First-principles data

Nb2Sb3Ta in I4_1md | HISS | cell volume (Z = 4) 494.6 Å³